Calculated properties

With r2SCAN, we obtain for 119Sn Mössbauer spectroscopy of Pt1 Sn2 Sr3 in Pnma a mean isomer shift against CaSnO3 or SnO2 of 1.95 mm/s.